Computed values

Q: What does PBE+U give for KNa3EuSn6 intermetallic (P6_3/mmc)?
A: The cell volume V (22 atoms) is 695.0 Å³.

Task: estimate the DFT (PBEsol) result for the sodium gallium tungsten oxide NaGaW2O8 (P-3m1).
Answer: cell volume V (12 atoms) 175.8 Å³ and volume per atom 14.65 Å³

Q: What does PET-MAD-S 1.6 (machine-learned potential) give for ZrCuSn intermetallic (P-6m2)?
A: The cell volume V is 113.0 Å³ and the number of atoms in the cell is 6.

Q: What does r²SCAN+rVV10 give for CuPI5 (P1)?
A: The cell volume V is 761.7 Å³ and the number of atoms in the cell is 21.

Task: estimate the r2SCAN meta-GGA result for the hafnium molybdenum titanium oxide HfMo2TiO8 (P2/m).
Answer: cell volume V 137.6 Å³ and number of formula units Z 1

Q: What does r2SCAN meta-GGA give for orthorhombic barium fluoride (Pnma)?
A: The cell volume V is 214.6 Å³ and the number of atoms in the cell is 12.

Task: estimate the r2SCAN meta-GGA result for the cobalt nickel tin sulfide CoNi2Sn2S2 (C2/m).
Answer: cell volume V 226.1 Å³ and number of atoms in the cell 14

Q: What does DFT (PBEsol) give for TiBr2 (titanium dibromide) (Fm-3m)?
A: The cell volume V (12 atoms) is 276.9 Å³.

Q: What does revPBE give for fcc platinum?
A: The cell volume V is 63.20 Å³, the number of atoms in the cell is 4 and the volume per atom is 15.80 Å³.

Q: What does GFN1-xTB (tight binding) give for Ti2SSe3 (P3m1) (remark: doubtful: it relaxed to a cell whose proportions differ from the given one's by over 8%)?
A: The cell volume V is 112.2 Å³, the number of formula units Z is 1 and the volume per atom is 18.70 Å³.

Q: What does DFT (PBEsol) give for the strontium cadmium zinc silicide SrCdZn2Si2 (P-3m1)?
A: The cell volume V (6 atoms) is 118.6 Å³.

Q: What does r2SCAN meta-GGA give for K2RhO2F (P-3m1)?
A: The cell volume V (6 atoms) is 83.66 Å³ and the volume per atom is 13.94 Å³.

Task: estimate the HSE06 hybrid DFT result for Ni3PdIn8 (Pm-3m).
Answer: cell volume V (Z = 1) 241.8 Å³

Q: What does HSE06 hybrid DFT give for HfTi2Pt (Ama2)?
A: The cell volume V is 273.0 Å³ and the number of atoms in the cell is 16.

Task: estimate the r2SCAN meta-GGA result for TlBa2Ca3Cu4O11 (Pmm2).
Answer: cell volume V (21 atoms) 277.8 Å³

Task: estimate the PBE+D3(BJ) result for VSSe (P3m1).
Answer: cell volume V (12 atoms) 213.7 Å³ and volume per atom 17.81 Å³